r2SCAN gives Ga$_2$NiPt$_4$Sc (P4/mmm, no. 123) a modulus of the Ni atomic spin moment with SO coupling of 0.09 μ_B and a total spin magnetic moment with spin-orbit coupling of 0.09 μB per formula unit. r2SCAN gives CrNiRh (Imm2, no. 44) a main component V$_{zz}$ of the EFG tensor at Cr of -1.53 ×10²¹ V/m², a chromium electric field gradient (EFG) asymmetry parameter of 0.52, a Cr quadrupolar coupling constant C$_Q$ (absolute value) of 5.56 MHz, a highest-frequency Cr NQR line of 2.90 MHz, a main component V$_{zz}$ of the EFG tensor at Ni of -0.85 ×10²¹ V/m² and a nickel electric field gradient (EFG) asymmetry parameter of 0.47. r2SCAN gives Ga$_4$Pd$_5$Sr$_2$ (Fmmm, no. 69) (remark: metallic, and in good metals electrons carry most of the heat) a K/G of 2.50, a longitudinal speed of sound of 4.22 km s⁻¹, a S-wave velocity V$_S$ of 2.16 km s⁻¹, a v$_m$ of 2.42 km s⁻¹, a Debye characteristic temperature of 266 K and a glass limit of κ$_{lat}$ of 0.65 W/m-K. r2SCAN+U predicts that Co$_{10}$Ge$_3$O$_{16}$ (R$\bar{3}$m, no. 166) has a minimum site-exchange energy of two unlike atoms of 1.30 eV. r2SCAN predicts that KO$_2$Tl(10$\bar{1}$4) surface (R$\bar{3}$m, no. 166) has a surface energy of 0.4 J/m2. HSE06 on a learned potential's paths predicts that Sr migration by the vacancy mechanism in Sr2Cu3O5 (Cmmm) (charge: 2, path: the easiest) has a migration energy of 2.66 eV. HSE06 predicts that Se$_3$V (P2$_1$/m, no. 11) has a theoretical bandgap energy of 0.1 eV. r2SCAN gives the Au(Ni) solid solution a change in stacking fault energy per unit solute concentration of 4.564 mJ/m² per at.%, a stacking fault energy at zero solute concentration of 32.428 mJ/m² and a solute-induced volume change ΔV per solute atom of -6.480 Å3. r2SCAN predicts that CuPt$_2$Rh$_2$ (C2/m, no. 12) has a plasma frequency of 3.95 eV, a root-mean-square Fermi velocity of 2.56 ×10⁵ m/s, a λ × ρ$_0$ of 9.27 ×10⁻¹⁶ Ω m², a lowest Drude plasma frequency of 3.90 eV, a maximum Drude plasma frequency of 4.03 eV and a resistivity scaling figure of merit ρλ for the best axis of 8.95 ×10⁻¹⁶ Ω m². r2SCAN predicts that Au$_4$CoSc$_5$ (P4/mmm, no. 123) has a net magnetic moment μ of 0.0 μB per atom. r2SCAN+SOC gives Rb2YBiS4 (P2/m) a spin splitting ΔE$_{VB}$ of 0.00 meV, a coefficient α of the SOC-induced valence-band spin splitting of 0.00 eV Å, a conduction-band spin splitting of 0.00 meV and a spin-splitting coefficient α$_{CB}$ of 0.00 eV Å. r2SCAN gives LuRh (Pm-3m) a λ at the reflectance dip of 440 nm and a minimum reflectance of the dip of 22 %. r2SCAN predicts that Sc3NiAu2 (P4/mmm) has a total DOS at the Fermi energy calculated with SOC of 0.66 per eV per atom. HSE06 gives interstitial N in Ca4GeN4 (P21/c) (remark: further charges may be stable) a charge-state transition level (+3/+2) referenced to the VBM of 0.25 eV, a charge-state transition level (+3/+2) under the CBM of 2.20 eV, a charge-state transition level (+2/+1) referenced to the VBM of 0.34 eV, a charge-state transition level (+2/+1) under the CBM of 2.11 eV, a charge-state transition level (+1/0) referenced to the VBM of 1.30 eV and a charge-state transition level (+1/0) under the CBM of 1.16 eV. LDA gives ordered AlP$_{0.6}$Sb$_{0.4}$(1 0 0) surface (Imm2, no. 44) (8.1 Å film) a surface EA of 4.4 eV. r2SCAN gives Sr2YScPd4Zn4 (C2/m) a D$_{calc}$ of 6.426 g cm⁻³, a mean nearest-neighbour distance of 2.737 Å, a cell parameter a of 16.92 Å, a unit-cell edge length b of 4.444 Å, a c-axis length of 7.674 Å and an interaxial angle β in the conventional cell of 116.9 degrees. PBEsol predicts that AsCu$_2$SbSr(1 0 0) surface (P4/nmm, no. 129) (4.4 Å film) has a work function φ of 3.9 eV. r2SCAN predicts that AgAl$_3$NiPt (P4mm, no. 99) has a D$_{calc}$ of 8.688 g cm⁻³, a mean nearest-neighbour distance of 2.585 Å, a cell parameter a of 2.985 Å, a c-axis length of 9.490 Å and an average nearest-neighbor distance at the 14-coordinate Ag site of 2.911 Å. SevenNet-l3i5 (machine-learned potential) predicts that Al$_3$CrGe$_2$La$_3$(10$\bar{1}$0) surface (P$\bar{6}$2m, no. 189) (6.2 Å film) has a surface energy of 0.8 J/m2. r2SCAN+U predicts that CuMn(PO4)2 (P21/m) (at 600 K) has a lattice component of thermal conductivity (κ$_l$) of 1.8 W/m-K, an isotope-pure lattice thermal conductivity (LTC) of 1.8 W/m-K, a lattice thermal conductivity at a grain size of 100 nm of 1.7 W/m-K, a lattice thermal diffusivity α$_L$ of 0.61 mm²/s, a C$_V$ per unit volume of 2.96 MJ/(m³ K) and a heat-capacity-weighted anharmonic linewidth-to-frequency ratio in percent of 5.9. N12 predicts that Lu$_2$MnNi$_2$ (Immm, no. 71) has a formation energy of -0.3 eV/atom. PBEsol predicts that RbHgNO3Cl2 (P63/mmc) (on the lattice of CsHgNO3Cl2) has a theoretical bandgap energy of 2.8 eV. r2SCAN predicts that Dy$_2$O$_{14}$S$_2$Te$_2$Zn (P$\bar{1}$, no. 2) (at 300 K) has a median group velocity of heat-carrying phonons of 2.3 km s⁻¹. r2SCAN predicts that Sr2PdPuO6 (R-3) has a m$_h$* (ab plane) of 0.54 m_0 and a hole effective mass along [001] of 1.5 m_0.